- NbV2RuN4 (P3m1, trigonal): AM05 calculated E_gap 0.00 eV
- Li2BF5 (I4_1/amd, tetragonal): GW (G₀W₀@r2SCAN) calculated E_gap 12.51 eV
- CaLa2Zn (P4/mmm, tetragonal), ε_biax = +1.6% in the (100) plane: DFT-PBEsol calculated E_gap 0.00 eV
- HfSe3 (P2_1/m, monoclinic), +1.5% shear, axes [100] and [010]: v2-sregTM calculated E_gap 0.44 eV; vs experimental value: unstrained HfSe3 (ZrSe3 type, P21/m): optical gap 1.02 eV (diffuse reflectance spectroscopy)
- Y3Ru2Ge (P4/mmm, tetragonal): DFT (r2SCAN) calculated E_gap 0.00 eV
- Al2O3 (C2/m, monoclinic): GW (G₀W₀@r2SCAN) calculated E_gap 8.19 eV; vs experimental value: band gap 7.4 eV (θ)
- YCuZnAs2 (P3m1, trigonal): HSEsol calculated E_gap 0.42 eV
- BaNiO3 (P6_3mc, hexagonal), under uniaxial strain of +2.4% in the [1-100] direction: HISS+SOC calculated E_gap 3.70 eV
- PbIn2Te4 (Cccm, orthorhombic): hybrid DFT (HSE06) calculated E_gap 1.33 eV
- Co8RuGe8Te7 (P1, triclinic): r2SCANh calculated E_gap 0.85 eV
- Cs2LiCu2Br6 (C2/m, monoclinic): hybrid DFT (HSE06) calculated E_gap 0.00 eV
- CH3CsN2O (P2_12_12_1, orthorhombic): hybrid DFT (HSE06) calculated E_gap 5.82 eV
- CdZn3S3Se (R3m, rhombohedral), +1.5% shear, axes [0001] and [11-20]: B3PW91 calculated E_gap 2.64 eV
- Y3CrS6 (Pnnm, orthorhombic): hybrid DFT (HSE06) calculated E_gap 1.23 eV
- Ba3SSe2 (Immm), +4.5% shear strain between [001] and [100]: DFT-PBEsol calculated E_gap 1.77 eV
- UPu6O12 (R-3): hybrid DFT (HSE06) calculated E_gap 0.00 eV